Calculated properties

Crystal	Space group	System	Method	Result
ZrF₄	P2₁/c, No. 14	T/K = 300	r2SCAN	lattice thermal conductivity 4.2 W/(m K); isotopically pure lattice thermal conductivity 4.2 W/(m K); lattice thermal conductivity in 100 nm grains 3.4 W/(m K); lattice thermal diffusivity 1.5 mm²/s; isochoric heat capacity 2.84 MJ/(m³ K); heat capacity weighted anharmonic linewidth percent of frequency 2.7
SrBaSi	Pnma, No. 62	T/K = 600	r2SCAN	lattice thermal conductivity (a) 0.68 W/(m K); lattice thermal conductivity (b) 0.72 W/(m K); lattice thermal conductivity (c) 0.62 W/(m K)
Ba2YInSe5	Cmc21	at 600 K	r²SCAN+rVV10	lattice thermal conductivity (a) 1.5 W/(m K); lattice thermal conductivity (b) 0.57 W/(m K); lattice thermal conductivity (c) 0.71 W/(m K)
NbNa₃O₄	C2/m, No. 12	T/K = 300	r2SCAN	lattice thermal conductivity (a) 2.1 W/(m K); lattice thermal conductivity (b) 1.8 W/(m K); lattice thermal conductivity (c) 2.1 W/(m K)